Simulation summary

Task: estimate the GGA-PBE result for Pb₃Si [No. 160].
Answer: unit-cell volume (hexagonal axes, Z = 3) 447.1 Å³